Simulation summary

Within r²SCAN, TiMnO3-II (remark: not the ground state) is found to have a unit cell volume (hexagonal axes) of 321.4 Å³ and a number of formula units Z of 6.